DFT results

crystal	space group	method	result
ZnCuAs	F-43m, cubic	r²SCAN	cell volume V 191.1 Å³; number of atoms in the cell 12
Zn8Co	P-62m, hexagonal	PET-OMat-S (machine-learned potential)	cell volume V 129.7 Å³; number of formula units Z 1
Zn3MgO4	Pm, monoclinic	LDA	unit cell volume 92.68 Å³; number of formula units Z 1
Cu2Sr3O5	Immm, orthorhombic	HSE	cell volume (Z = 2) 279.3 Å³; volume per atom 13.97 Å³
NbTaC2	P-6m2, hexagonal	r²SCAN	volume of the conventional unit cell 52.89 Å³; number of atoms in the cell 4; volume per atom 13.22 Å³
Ga4RhLaGe2	P4/mmm, tetragonal	HSE	conventional cell volume (Z = 1) 151.9 Å³
Al2CuNi	Cm, monoclinic	GGA-PBE	volume of the conventional unit cell 102.8 Å³; number of formula units Z 2
Pd5AuBi	P4/mmm	PET-MAD-S 1.6 (machine-learned potential)	unit cell volume (Z = 1) 123.9 Å³
IrNi7Ta4	C2/m, monoclinic	GGA-PBEsol	unit cell volume (Z = 2) 312.3 Å³
Al2NiO	P-4m2, tetragonal	r²SCAN	unit-cell volume 196.2 Å³; number of atoms in the cell 16
SnSi3O8	C2, monoclinic	GGA-PBEsol	cell volume V 375.3 Å³; number of formula units Z 2
Pt2ThKSb2	P-3m1, trigonal	r²SCAN	cell volume (Z = 1) 167.6 Å³; volume per atom 27.94 Å³